{"compound": "In2Al2PAs3", "space_group": "Cm", "system": "cell parameters taken from Ga2Al2PAs3", "method": "DFT (PBEsol)", "remark": "without LO-TO splitting", "ω_max(Γ) [cm^-1]": 439}
{"compound": "Zr2PdGa", "space_group": "P4/mmm", "method": "r2SCAN meta-GGA", "width of the hyperbolic frequency range [eV]": 0.00, "average interband ε₂ between 800 and 2500 nm": 46}
{"compound": "GeSiCSn", "space_group": "Cc", "system": "at 2.5 GPa", "method": "HISS", "V/N [Å³ per atom]": 17.1}
{"compound": "NaBi2IrO6", "space_group": "P2_1/c", "method": "r2SCAN meta-GGA", "total magnetic moment per atom [μ_B/atom]": 0.00}
{"compound": "Ba5In5O12", "space_group": "P-1", "system": "(011) surface, ending in half a plane of In over BaO2, In and O", "method": "r2SCAN meta-GGA", "surface energy per unit area [J/m²]": 0.67}
{"compound": "amorphous Ga16Ge50S34", "method": "r2SCAN with HSE06's shift", "remark": "a learned potential made the glass; this method failed a lab check: Tauc gap, between like materials", "calculated optical band gap (Tauc) [eV]": 0.746}
{"compound": "Ti3GaVSe8", "space_group": "R3m", "method": "PBEsol+DMFT", "calculated Eg [eV]": 0.00}
{"compound": "I4/mcm W5Si3(101) grown on Fm-3m K2Se(111)", "method": "r2SCAN+rVV10", "remark": "this method failed a lab check: work of separation", "work of separation [J/m²]": 0.712}
{"compound": "CeAg2UO2Se2", "space_group": "P4mm", "method": "r2SCAN meta-GGA", "magnetic moment at the Ce site [μB]": 0.97, "magnetic moment at the U site [μB]": 2.20, "magnetic moment at the O site [μB]": -0.03}
{"compound": "RhF3", "space_group": "Pnma", "method": "r2SCAN meta-GGA", "4d-projected electron count per Rh site in the occupied bands": 7.0, "mean energy of the filled rhodium 4d states measured from the valence band edge [eV]": -2.31, "2p-projected electron count per F site in the occupied bands": 5.5, "mean energy of the filled fluorine 2p states measured from the valence band edge [eV]": -5.06}
{"compound": "Sc2GeO5", "space_group": "C2/c", "method": "HSE06 hybrid DFT", "calculated min. direct gap [eV]": 6.16}
{"compound": "Cu2TeCl6", "space_group": "R-3", "system": "free-standing 2D crystal, layer number N = 1", "method": "rev-vdW-DF2", "cleavage energy [J/m²]": 0.24}
{"compound": "Sc3CdIr4Rh4Al4", "space_group": "P-43m", "method": "DFT (PBEsol)", "enthalpy of formation [eV/atom]": -0.89}
{"compound": "TiAgZnAl", "space_group": "Pmmm", "method": "DFT (PBEsol)", "lowest zone-center optical phonon frequency (negative if imaginary) [cm^-1]": 108.5}
{"compound": "IrRuNi2Si2", "space_group": "P4mm", "method": "vdW-DF-C09", "calculated Eg [eV]": 0.00}
{"compound": "PbBiPuO6", "space_group": "P-31c", "method": "r2SCAN meta-GGA", "absolute local spin moment on Pu including SOC [μB]": 1.10}